Simulation summary

crystal & symmetry & functional & result \\
\hline
Cu2InGaSe2S2 & Fmm2 & GGA-PBEsol & cell volume V (32 atoms) 672.8 Å³; volume per atom 21.02 Å³ \\
tetragonal CrSeF & I4$_{1}$md & GGA-PBE & unit-cell volume 455.0 Å³; number of formula units Z 8; volume per atom 18.96 Å³ \\
trigonal IrRhBa$_{2}$N$_{2}$ & P-3m1 & r²SCAN+rVV10 & cell volume (6 atoms) 153.7 Å³ \\
trigonal Ti$_{2}$ZrS$_{3}$Se$_{3}$ & P3m1 & rVV10 & cell volume V (9 atoms) 200.4 Å³; volume per atom 22.26 Å³ \\
Hf3ZrO8 & P4/mmm & MACE-MPA-0 (machine-learned potential) & unit cell volume 132.2 Å³; number of formula units Z 1 \\
monoclinic Nb$_{2}$Se$_{5}$ & C2/c & rev-vdW-DF2 & volume of the unit cell (28 atoms) 678.0 Å³ \\
monoclinic AuPd$_{3}$Fe & C2/c & MACE-MPA-0 (machine-learned potential) & cell volume V (20 atoms) 308.1 Å³; volume per atom 15.41 Å³ \\
cubic Cr$_{4}$NbHf & F-43m & MACE-MPA-0 (machine-learned potential) & unit-cell volume 349.5 Å³; number of atoms in the cell 24 \\
Zr2TiAuC & P4/mmm & r²SCAN & unit-cell volume 85.10 Å³; number of atoms in the cell 5; volume per atom 17.02 Å³ \\
cubic InPd & Pm-3m & r²SCAN & unit cell volume 34.86 Å³; number of formula units Z 1; volume per atom 17.43 Å³ \\
CuSn & P6/mmm & r²SCAN+D3(BJ)-ATM & unit cell volume 113.0 Å³; number of formula units Z 3 \\
monoclinic Pt$_{5}$Co$_{2}$Mn$_{3}$ & P2/m & GGA-PBE & unit cell volume (10 atoms) 142.8 Å³; volume per atom 14.28 Å³ \\
Ca(SCN)2 & C2/c & HSE & unit cell volume 497.0 Å³; number of atoms in the cell 28; volume per atom 17.75 Å³ \\
trigonal Mo$_{2}$WZrN$_{4}$ & P-3m1 & GGA-PBE & cell volume 84.85 Å³; number of formula units Z 1; volume per atom 10.61 Å³ \\
K2AgFeI6 & P21/c & r²SCAN+rVV10 & volume of the conventional unit cell 703.6 Å³; number of formula units Z 2 \\
hexagonal DyLiS$_{2}$ & P6$_{3}$mc & r²SCAN+rVV10 & cell volume 161.9 Å³; number of atoms in the cell 8 \\
Pd & Fm-3m & GGA-PBEsol & unit cell volume 58.35 Å³; number of atoms in the cell 4 \\
trigonal Sb$_{2}$Te$_{3}$ (antimony tritelluride) & P-3m1 & rVV10 & conventional cell volume 174.4 Å³; number of atoms in the cell 5; volume per atom 34.89 Å³ \\
tetragonal Pt$_{2}$PdNdB & P4mm & r²SCAN & conventional cell volume 81.40 Å³; number of atoms in the cell 5; volume per atom 16.28 Å³ \\
hexagonal GeSi$_{8}$C$_{9}$ & P6$_{3}$cm & r²SCAN+rVV10 & cell volume V 376.9 Å³; number of formula units Z 2; volume per atom 10.47 Å³ \\
orthorhombic InAsO$_{4}$ (indium(III) arsenate) & C222$_{1}$ & SCAN0 & unit-cell volume 350.2 Å³; number of formula units Z 4 \\
monoclinic Ca$_{4}$PBiBrCl & P2/m & SevenNet-0+D3(BJ) (machine-learned potential) & unit cell volume 225.3 Å³; number of atoms in the cell 8; volume per atom 28.16 Å³ \\
triclinic Ge$_{2}$H$_{7}$N$_{3}$O$_{2}$ & P-1 & rVV10 & volume of the unit cell 301.7 Å³; number of formula units Z 2 \\
Pr3Ta2N6 & I4/mmm & r²SCAN & unit cell volume 327.6 Å³; number of atoms in the cell 22; volume per atom 14.89 Å³ \\
Mg2La3Ag & P4/mmm & optB88-vdW & volume of the unit cell (6 atoms) 177.3 Å³ \\
TiVC2 & P63/mmc & MACE-MPA-0 (machine-learned potential) & unit cell volume (8 atoms) 75.77 Å³; volume per atom 9.472 Å³ \\
tetragonal Ru$_{2}$Mo & I4/mmm & r²SCAN & unit cell volume 85.60 Å³; number of atoms in the cell 6 \\
monoclinic SnCu$_{2}$Ag & P2$_{1}$/m & MACE-MPA-0 (machine-learned potential) & unit cell volume 128.7 Å³; number of formula units Z 2; volume per atom 16.09 Å³ \\
monoclinic Sn$_{3}$Hf$_{2}$Se$_{10}$ & C2/m & rev-vdW-DF2 & unit cell volume 777.0 Å³; number of atoms in the cell 30 \\
orthorhombic GaY$_{3}$Si & Cmmm & r²SCAN & volume of the conventional unit cell 491.8 Å³; number of formula units Z 4 \\
tetragonal AgPdBa$_{2}$ & P4/mmm & r²SCAN & unit-cell volume 124.7 Å³; number of formula units Z 1 \\
WC & P63mc & r²SCAN & unit-cell volume (Z = 2) 50.36 Å³ \\